DFT results

Formula & Symmetry & Case & Functional & Remark & Result \\
\hline
Au2SnS3 & Cmc21 & - & r2SCAN+rVV10 and r2SCAN & - & α_h 0.781; stabilisation energy of the hole polaron 18 meV; hole-polaron mass m_pol 0.94 mₑ; mean polar LO phonon energy 23 meV \\
Heusler LuCu2In & - & - & r2SCAN & metallic, and in good metals electrons carry most of the heat & carrier thermal conductivity at 300 K according to the Wiedemann–Franz law 52 W/(m K); K/G 2.16; v_l 4.05 km/s; shear wave velocity 2.17 km/s; mean acoustic wave velocity 2.42 km/s; Θ_D 280 K; theoretical minimum κ_L 0.70 W/(m K) \\
Sc3MgO & Cm & - & r2SCAN & - & partial DOS of Sc 3d states at E_F per eV and Sc atom 0.98; partial DOS of O 2p states at E_F per eV and O atom 0.031 \\
LuBiO3 & Pnma & Ni on Lu's site & r2SCAN with HSE06 band edges & - & N_unpaired (q = +1) 0.00; N_unpaired (q = 0) 1; N_unpaired (q = -1) 2; N_unpaired (q = -3) 0.00 \\